Computed values

orthorhombic YCu₃Ga₂ (Cmmm, no. 65)
functional: DFT-r2SCAN
ΔE_hull: 0.0 meV atom⁻¹
E_coh per atom: 4.00 eV per atom
DOS at EF: 0.34 per eV per atom
band-structure Sommerfeld coefficient γ_band: 4.80 mJ/(mol K²)
D_calc: 7.50 g/cm3

tetragonal TbNiSb₂ (P4/nmm, no. 129)
functional: PBEsol+DMFT
Sommerfeld coefficient γ: 6.864 mJ/(mol K²)

cubic TiNb₂Ru (F4̄3m, no. 216), at 9 GPa
functional: PBEsol+DMFT
Sommerfeld coefficient γ: 10.656 mJ/(mol K²)

ZrSeS (P3m1)
functional: r2SCAN+rVV10
Cv(50 K): 19.2 J/(mol K)
Cv(100 K): 43.5 J/(mol K)
Cv(200 K): 63.6 J/(mol K)
Cv(298 K): 69.3 J/(mol K)
Cv(600 K): 73.5 J/(mol K)
Cv(1000 K): 74.4 J/(mol K)

TiIrFeGe (I-4m2)
functional: PBEsol+DMFT
Sommerfeld coefficient γ: 6.328 mJ/(mol K²)

TaFeSi (P-62m)
functional: DFT-r2SCAN
ΔE_hull: 8 meV atom⁻¹
E_coh per atom: 6.28 eV per atom
DOS at EF: 0.42 per eV per atom
band-structure Sommerfeld coefficient γ_band: 2.94 mJ/(mol K²)
D_calc: 10.76 g/cm3
DFT+SOC formation energy: -0.519 eV per atom

amorphous Ti77Hf23 oxide
functional: r2SCAN+rVV10
remark: a learned potential made the glass
vibrational entropy (300 K): 2.12 k_B per atom
zero-point energy per atom: 73.5 meV atom⁻¹

rhombohedral Zn₃BeSi₂O₈ (R3, no. 146)
functional: r2SCAN, quasi-harmonic to first order, at constant pressure, with the electrons' part, if any
r2SCAN isobaric heat capacity at 300 K: 234 J/(mol K)

orthorhombic ordered TiSi₀.₅Ge₀.₅ (Cmmm, no. 65)
functional: PBEsol+DMFT
Sommerfeld coefficient γ: 3.156 mJ/(mol K²)

YNi2RuB (P4/mmm)
functional: DFT-r2SCAN
ΔE_hull: 28 meV atom⁻¹
E_coh per atom: 5.63 eV per atom
DOS at EF: 0.16 per eV per atom
band-structure Sommerfeld coefficient γ_band: 1.95 mJ/(mol K²)
D_calc: 8.01 g/cm3

orthorhombic MnTeO₄ (Cmmm, no. 65)
functional: r2SCAN+U
ΔE_hull: 62 meV atom⁻¹
DOS at EF: 0.15 per eV per atom
band-structure Sommerfeld coefficient γ_band: 2.04 mJ/(mol K²)
D_calc: 5.72 g/cm3
DFT+SOC formation energy: -1.464 eV per atom

orthorhombic Nb₁₃Au₃ (Amm2, no. 38)
functional: DFT-r2SCAN
ΔE_hull: 37 meV atom⁻¹
E_coh per atom: 5.94 eV per atom
DOS at EF: 0.74 per eV per atom
band-structure Sommerfeld coefficient γ_band: 28.2 mJ/(mol K²)
D_calc: 10.45 g/cm3
DFT+SOC formation energy: -0.091 eV per atom

tetragonal CoPt₁₂Ni₃ (P4/mmm, no. 123)
functional: PBEsol+DMFT
Sommerfeld coefficient γ: 157.17 mJ/(mol K²)

orthorhombic ScFeSi (Pnma, no. 62)
functional: DFT-r2SCAN
Cv(50 K): 9.0 J/(mol K)
Cv(100 K): 33.0 J/(mol K)
Cv(200 K): 57.9 J/(mol K)
Cv(298 K): 66.3 J/(mol K)
Cv(600 K): 72.6 J/(mol K)
Cv(1000 K): 74.1 J/(mol K)

MAB phase Mo₂AlB₂
functional: PBEsol+DMFT
Sommerfeld coefficient γ: 5.130 mJ/(mol K²)

trigonal SrGa₂Ge₂ (P3̄m1, no. 164)
functional: DFT-r2SCAN
ΔE_hull: 36 meV atom⁻¹
E_coh per atom: 3.44 eV per atom
DOS at EF: 0.14 per eV per atom
band-structure Sommerfeld coefficient γ_band: 1.70 mJ/(mol K²)
D_calc: 5.33 g/cm3

rhombohedral HgInSbSe (R3m, no. 160)
functional: PET-OMAD-S (machine-learned potential)
minimum optical phonon frequency ω_min at the Γ point (imaginary modes negative): 23.78 cm^-1
average linear CTE at 300 K: 6.126 10⁻⁶/K
in-plane (⊥ c) coefficient of linear thermal expansion at 300 K: 5.802 10⁻⁶/K
CTE ∥ c at 300 K: 6.773 10⁻⁶/K
average Grüneisen parameter at 300 K: 0.640
heat capacity at constant pressure (300 K): 97.28 J/(mol K)

tetragonal VFe₄Pt₅ (P4/mmm, no. 123)
functional: DFT-r2SCAN
ΔE_hull: 33 meV atom⁻¹
E_coh per atom: 5.57 eV per atom
DOS at EF: 0.62 per eV per atom
band-structure Sommerfeld coefficient γ_band: 14.7 mJ/(mol K²)
D_calc: 14.91 g/cm3
DFT+SOC formation energy: -0.387 eV per atom

lonsdaleite Si
functional: DFT-r2SCAN
Cv(50 K): 2.2 J/(mol K)
Cv(100 K): 7.3 J/(mol K)
Cv(200 K): 15.6 J/(mol K)
Cv(298 K): 19.7 J/(mol K)
Cv(600 K): 23.4 J/(mol K)
Cv(1000 K): 24.4 J/(mol K)
observed: Si (Fd-3m): heat capacity 19 J/(mol K) (293 K)

tetragonal WNi₆Ga (P4/mmm, no. 123)
functional: DFT-r2SCAN
ΔE_hull: 20 meV atom⁻¹
E_coh per atom: 5.00 eV per atom
DOS at EF: 0.77 per eV per atom
band-structure Sommerfeld coefficient γ_band: 14.56 mJ/(mol K²)
D_calc: 11.09 g/cm3
DFT+SOC formation energy: -0.161 eV per atom

tetragonal Ti₂Ag (I4/mmm, no. 139)
functional: PBEsol+DMFT
Sommerfeld coefficient γ: 4.848 mJ/(mol K²)

Rh2AlSi2 (P-3m1)
functional: DFT-r2SCAN
ΔE_hull: 84 meV atom⁻¹
E_coh per atom: 5.49 eV per atom
DOS at EF: 0.25 per eV per atom
band-structure Sommerfeld coefficient γ_band: 3.00 mJ/(mol K²)
D_calc: 6.68 g/cm3

melt-quenched amorphous Y₀.₄₅Ta₀.₂₄Ti₀.₂₂Sc₀.₀₉O₁.₈₅
functional: r2SCAN+rVV10
remark: a learned potential made the glass
vibrational entropy (300 K): 2.37 k_B per atom
zero-point energy per atom: 67.7 meV atom⁻¹

melt-quenched amorphous Si₀.₃₅Te₀.₆₅
functional: r2SCAN+rVV10
remark: a learned potential made the glass
vibrational entropy (300 K): 4.87 k_B per atom
zero-point energy per atom: 31.7 meV atom⁻¹

Sr2N (R-3m)
functional: r2SCAN+rVV10
phonon contribution to the entropy (T = 50 K): 11.7 J/(mol K)
phonon contribution to the entropy (T = 100 K): 34.8 J/(mol K)
phonon contribution to the entropy (T = 200 K): 72.9 J/(mol K)
phonon contribution to the entropy (T = 298 K): 99.3 J/(mol K)
phonon contribution to the entropy (T = 600 K): 149.4 J/(mol K)
phonon contribution to the entropy (T = 1000 K): 187.2 J/(mol K)

orthorhombic LiH₂PO₄ (Pna2₁, no. 33)
functional: DFT-r2SCAN
phonon contribution to the entropy (T = 50 K): 8.0 J/(mol K)
phonon contribution to the entropy (T = 100 K): 26.4 J/(mol K)
phonon contribution to the entropy (T = 200 K): 66.4 J/(mol K)
phonon contribution to the entropy (T = 298 K): 102.4 J/(mol K)
phonon contribution to the entropy (T = 600 K): 192.0 J/(mol K)
phonon contribution to the entropy (T = 1000 K): 275.2 J/(mol K)

monoclinic La₂Co₂SnGeC (Cm, no. 8)
functional: DFT-r2SCAN
ΔE_hull: 51 meV atom⁻¹
E_coh per atom: 5.08 eV per atom
DOS at EF: 0.56 per eV per atom
band-structure Sommerfeld coefficient γ_band: 9.17 mJ/(mol K²)
D_calc: 7.26 g/cm3
DFT+SOC formation energy: -0.497 eV per atom

monoclinic In₇Ga₂Bi₂ (C2/m, no. 12)
functional: DFT-r2SCAN
ΔE_hull: 113 meV atom⁻¹
E_coh per atom: 2.38 eV per atom
DOS at EF: 0.42 per eV per atom
band-structure Sommerfeld coefficient γ_band: 10.9 mJ/(mol K²)
D_calc: 7.78 g/cm3
DFT+SOC formation energy: 0.083 eV per atom

orthorhombic Mg₂Pt₃Al₅ (Cmc2₁, no. 36)
functional: DFT-r2SCAN
ΔE_hull: 81 meV atom⁻¹
E_coh per atom: 4.64 eV per atom
DOS at EF: 0.30 per eV per atom
band-structure Sommerfeld coefficient γ_band: 7.2 mJ/(mol K²)
D_calc: 7.70 g/cm3
DFT+SOC formation energy: -0.794 eV per atom

AuCu3-type ScIn₃
functional: r2SCAN, harmonic, at constant volume
Cv (r2SCAN, harmonic, T = 298 K): 97.2 J/(mol K)

hexagonal Zr₄AlC₂Bi (P6̄m2, no. 187)
functional: DFT-r2SCAN
ΔE_hull: 45 meV atom⁻¹
E_coh per atom: 6.22 eV per atom
DOS at EF: 0.27 per eV per atom
band-structure Sommerfeld coefficient γ_band: 5.12 mJ/(mol K²)
D_calc: 7.18 g/cm3
DFT+SOC formation energy: -0.732 eV per atom

rhombohedral Y₈GeBi₃Te₄ (R3̄m, no. 166)
functional: r2SCAN+rVV10
ΔE_hull: 15 meV atom⁻¹
E_coh per atom: 4.92 eV per atom
DOS at EF: 0.37 per eV per atom
band-structure Sommerfeld coefficient γ_band: 14.1 mJ/(mol K²)
D_calc: 6.77 g/cm3
DFT+SOC formation energy: -1.380 eV per atom